Computed values

Within RPA on RPBE's orbitals, for r²SCAN+rVV10's lowest face, La2Th [Immm] is found to have a surface energy by the RPA of 0.93 J/m².